Mo2Fe3B2 in Cmmm was studied in r2SCAN + spin-orbit coupling, where its magnetic anisotropy constant equals 0.52 MJ/m³, its magnetic anisotropy energy equals 0.084 meV per magnetic atom, its magnetic anisotropy field equals 1.1 T, its magnetic hardness parameter equals 0.67, its bound on the energy product equals 286 kJ/m³ and its spin magnetisation equals 1.20 T.
Within r2SCAN meta-GGA, PmBi2PuO8 in C2/m (remark: 4f levels left out) is found to have an energy above hull of 96 meV/atom, a density of 7.72 g/cm³ and a net moment without 4f moments of 0.00 μB per formula unit.
Sc2GaAl2N5 in R-3m was studied in MS2, where its calculated smallest direct gap equals 1.886 eV.
RbPbScF6 in Imma was studied in r2SCAN meta-GGA, where its energy above hull equals 52 meV/atom, its cohesive energy equals 4.83 eV/atom, its density equals 4.62 g/cm³ and its formation energy with spin-orbit coupling equals -3.358 eV/atom.
V6CrNi in Cmmm was studied in r2SCAN meta-GGA, where its wavelength (dip in reflectance) equals 460 nm and its reflectance (dip in reflectance) equals 54 %.
GaAlO3 in Pna21 was studied in r2SCAN meta-GGA, where its mean on site force constant (Ga) equals 303 N/m, its mean on site force constant (Al) equals 377 N/m and its mean on site force constant (O) equals 278 N/m.
C2H5ClZn in Pbca was studied in r2SCAN+rVV10, where its exfoliation energy equals 11.7 meV/Å², its exfoliation energy equals 12 meV/atom, its layer ionisation energy equals 6.35 eV and its layer electron affinity equals 2.17 eV.
Within MS-PBEl, HfCdGa2 in P4/mmm is found to have a density of states within about 0.2 eV of the Fermi level of 0.323 states/eV per atom and a mean Fermi velocity of 7.781 10⁵ m/s.
NaSrB12 in Fm-3m was studied in r2SCAN meta-GGA, where its mean Bader basin volume (Na) equals 9.0 Å³, its mean Bader basin volume (Sr) equals 16.6 Å³ and its mean Bader basin volume (B) equals 9.9 Å³.
Y2Ni4AuAs3 in P-4m2 was studied in r2SCAN meta-GGA, where its electrons per atom (filled shells, As 4s) equals 1.6, its band centre from the Fermi level (filled shells, As 4s) equals -12.18 eV, its electrons per atom (filled shells, As 4p) equals 3.9 and its band centre from the Fermi level (filled shells, As 4p) equals -4.45 eV.
Conduction-band electrons in CuHg2InS4 in Pmn2_1 was studied in HSE06 + spin-orbit coupling, where its Seebeck coefficient at 300 K (doping 1e+18 per cm³) equals -200 μV/K and its Seebeck coefficient at 300 K (doping 1e+19 per cm³) equals -66 μV/K.
Hf2Au6In in C2/m was studied in r2SCAN meta-GGA, where its field gradient Vzz (Hf) equals -9.13 ×10²¹ V/m², its quadrupole coupling size (Hf) equals 744 MHz, its highest NQR line (Hf) equals 151 MHz, its field gradient Vzz (In) equals 1.50 ×10²¹ V/m² and its field gradient's asymmetry (In) equals 0.70.
Within r2SCAN meta-GGA, ZrW5Mo6 in Immm is found to have a mean Bader basin volume (Zr) of 12.8 Å³, a mean Bader basin volume (W) of 17.1 Å³ and a mean Bader basin volume (Mo) of 15.9 Å³.
Hole carriers in CuScW2O8 in P-1 was studied in r2SCAN + spin-orbit coupling (remark: The undoped crystal's own electrons and holes change the coefficient by 10 μV/K or more up to 10¹⁹ per cm³ at 900 K, and the second set's often at heavier doping and lower temperature too. Those values, of which some even have their sign reversed, hang on the gap, and on giving electrons and holes the same relaxation time. r2SCAN usually makes a gap too narrow. HSE06 gives these bands a gap of 2.08 eV), where its highest power factor over relaxation time (300 K) equals 6.7 ×10¹⁰ W/(m K² s), its highest power factor over relaxation time (600 K) equals 12 ×10¹⁰ W/(m K² s) and its highest power factor over relaxation time (900 K) equals 12 ×10¹⁰ W/(m K² s).
MgNdCo2P2 in P-3m1 was studied in DFT (PBEsol), where its volume equals 14.6 Å³/atom.
Within r2SCAN+rVV10 with HSE06 band edges, R-3m GeSb2Te4(0001) on Fd-3m Si(111), fit 2 is found to have a valence offset (film less substrate) of 0.380 eV and a conduction offset (film less substrate) of -0.508 eV.
CaAuIn2 in Cmcm was studied in PBEsol + spin-orbit coupling, where its plasma energy equals 4.3 eV, its root mean square Fermi speed equals 0.73 ×10⁶ m/s, its coupling weighted logarithmic mean phonon energy equals 9.7 meV, its coupling weighted root mean square phonon energy equals 13 meV, its lambda times mean square phonon energy equals 42 meV² and its phonon energy below which half of lambda lies equals 10 meV.
Within r2SCAN meta-GGA, Nb6PtIn in Pm-3 (remark: metallic, and in good metals electrons carry most of the heat) is found to have a bulk over shear modulus of 2.60, a longitudinal sound speed of 5.31 km/s, a transverse sound speed of 2.68 km/s, a mean sound speed of 3.00 km/s, a Debye temperature of 342 K and a minimum lattice thermal conductivity of 0.87 W/(m K).
Within r2SCAN meta-GGA, Sn6Si3C in I-4m2 is found to have a volume of 26.1 Å³/atom.
Ba3Y2NpO9 in Immm was studied in r2SCAN+U, where its mean Bader charge (Ba) equals 1.59 e, its mean Bader charge (Y) equals 2.19 e, its mean Bader charge (Np) equals 2.80 e and its mean Bader charge (O) equals -1.33 e.
RuTe2 in Pa-3 (at 300 K) was studied in r2SCAN meta-GGA, where its cubic forces at classical thermal displacements percent of harmonic equals 12, its four phonon percent of heat carrying phonons scattering equals 5 and its tunnelling percent of conductivity equals 2.
BaSrAg2Se2F2 in P4mm (at a temperature of 300 K) was studied in r2SCAN meta-GGA, where its lattice thermal conductivity within one 100 nm grain (a) equals 1.1 W/(m K), its lattice thermal conductivity within one 100 nm grain (b) equals 1.1 W/(m K) and its lattice thermal conductivity within one 100 nm grain (c) equals 0.44 W/(m K).
ordered Ga0.4Sc0.6N in C2/m was studied in LC-ωPBE, where its lowest optical phonon at the zone centre (negative if imaginary) equals -28.41 cm⁻¹.
BaMn2(PO4)2 in R-3 was studied in r2SCAN+U, where its elastic constant (C11) equals 178 GPa, its elastic constant (C12) equals 73.0 GPa, its elastic constant (C13) equals 42.4 GPa, its elastic constant (C33) equals 67.6 GPa, its elastic constant (C44) equals 39.3 GPa and its elastic constant (C14) equals -7.6 GPa.